r²SCAN+rVV10 with HSE06 band edges predicts that RuSb2 (101) deposited on CaO2 (001) has an E_v(RuSb2) - E_v(CaO2) of 1.70 eV and an E_c(RuSb2) - E_c(CaO2) of -2.88 eV.

r²SCAN+rVV10 with HSE06 band edges gives Cmcm InI(010) on Pm-3m BaZrO3(100) an E_v(InI) - E_v(BaZrO3) of 2.49 eV and an E_c(InI) - E_c(BaZrO3) of -0.772 eV.

r²SCAN+rVV10 with HSE06 band edges gives R-3m NiBr2(0001) on P212121 BeO2H2(001) an E_v(NiBr2) - E_v(BeO2H2) of 1.49 eV and an E_c(NiBr2) - E_c(BeO2H2) of -2.83 eV.

r²SCAN+rVV10 with HSE06 band edges predicts that SiSe2 (010) deposited on InP (100) has an E_v(SiSe2) - E_v(InP) of -1.86 eV and an E_c(SiSe2) - E_c(InP) of -0.583 eV.

r²SCAN+rVV10 with HSE06 band edges predicts that KAlF4 (102) deposited on ZnO (11-20), fit 2 has an E_v(KAlF4) - E_v(ZnO) of -3.91 eV and an E_c(KAlF4) - E_c(ZnO) of 3.26 eV.

r²SCAN+rVV10 with HSE06 band edges predicts that P-31m BaSb2O6(11-20) on Pbcm PbO(100) has an E_v(BaSb2O6) - E_v(PbO) of -2.96 eV and an E_c(BaSb2O6) - E_c(PbO) of -0.99 eV.

r²SCAN+rVV10 with HSE06 band edges gives P4/nmm BaHCl(001) on Pa-3 MgSe2(100) an E_v(BaHCl) - E_v(MgSe2) of -1.76 eV and an E_c(BaHCl) - E_c(MgSe2) of 0.01 eV.

r²SCAN+rVV10 with HSE06 band edges predicts that K2PaF7 (001) deposited on YTaO4 (11-1) has an E_v(K2PaF7) - E_v(YTaO4) of -2.24 eV and an E_c(K2PaF7) - E_c(YTaO4) of -1.96 eV.

r²SCAN+rVV10 with HSE06 band edges predicts that orthorhombic BaTiO3 (010) deposited on AgGaS2 (101) has an E_v(BaTiO3) - E_v(AgGaS2) of -1.56 eV and an E_c(BaTiO3) - E_c(AgGaS2) of -0.31 eV.

r²SCAN+rVV10 predicts that Ge (100) deposited on ZnSiAs2 (100), fit 3 (remark: this method missed its lab check) has an E_v(Ge) - E_v(ZnSiAs2) of 0.80 eV and an E_c(Ge) - E_c(ZnSiAs2) of -0.16 eV.

r²SCAN+rVV10 with HSE06 band edges gives Cu2S (102) deposited on YOF (0001) an E_v(Cu2S) - E_v(YOF) of 2.35 eV and an E_c(Cu2S) - E_c(YOF) of -2.99 eV.

HSE06 predicts that ZnSnAs2 (101) deposited on CdSnP2 (101), fit 3 (remark: not checked against measurements) has an E_v(ZnSnAs2) - E_v(CdSnP2) of 0.43 eV and an E_c(ZnSnAs2) - E_c(CdSnP2) of -0.11 eV.